Simulation summary

crystal & space group & method & formation energy relative to the convex hull [meV atom⁻¹] & energy of cohesion [eV/atom] & density of states at the Fermi level [per eV per atom] & bare electronic specific heat coefficient γ [mJ/(mol K²)] & ρ$_{calc}$ [g/cm^3] & DFT+SOC formation energy [eV/atom] \\
\hline
Bi$_2$Ca$_6$NO & Fm$\bar{3}$m & DFT (r2SCAN) & 47 & 3.96 & 0.23 & 5.5 & 4.98 & -1.469 \\